First-principles data

compound; space group; functional; remark; result
orthorhombic Ni3In6Pb; Pmmn; r²SCAN; -; "cell volume V 401.4 Å³; number of atoms in the cell 20"
hexagonal BeSc2P2S; P-6m2; PBE; -; unit-cell volume (Z = 1) 128.1 Å³
Cr3Ir7; Amm2; r²SCAN; -; unit cell volume (Z = 2) 273.0 Å³
orthorhombic SiSSe; I2_12_12_1; rSCAN; -; volume of the conventional unit cell (12 atoms) 291.4 Å³
RbF5; I41/amd; PET-MAD-S 1.6 (machine-learned potential); doubtful: it relaxed to a cell whose proportions differ from the given one's by over 8%; "conventional cell volume 421.8 Å³; number of formula units Z 4; volume per atom 17.58 Å³"
orthorhombic Ni5Zn2Sb; Cmmm; r²SCAN; -; "cell volume 196.5 Å³; number of formula units Z 2"
orthorhombic Cd2Sn2SSe2Te; Pmm2; HSE06; -; "conventional cell volume 206.0 Å³; number of formula units Z 1; volume per atom 25.74 Å³"
Sr2Pt(OH)2S2; C2/m; r²SCAN; -; "unit cell volume (Z = 2) 301.3 Å³; volume per atom 16.74 Å³"
monoclinic CsSr2ReO6; P2_1/m; r²SCAN; -; unit cell volume (20 atoms) 312.8 Å³
orthorhombic Y3Au4Al4; Immm; r²SCAN; -; "volume of the unit cell 451.7 Å³; number of atoms in the cell 22"
trigonal InGaAsSb; P3m1; PET-OMat-S (machine-learned potential); -; "unit cell volume 120.8 Å³; number of formula units Z 1"
hexagonal InAlN2; P-6m2; LDA; -; "cell volume V 49.79 Å³; number of formula units Z 1; volume per atom 12.45 Å³"
triclinic Cu3As2O8; P-1; PET-OMat-S (machine-learned potential); not the ground state; "volume of the unit cell (Z = 1) 167.1 Å³; volume per atom 12.85 Å³"
Y2NiPdAs2; Pmc21; SevenNet-l3i5 (machine-learned potential); -; volume of the conventional unit cell (12 atoms) 233.8 Å³
triclinic MnTaNb2S6; P1; r²SCAN+rVV10; -; "unit cell volume 185.2 Å³; number of atoms in the cell 10"
Li2AgRhBr6; R3; r²SCAN; -; volume of the unit cell (hexagonal axes, Z = 3) 717.6 Å³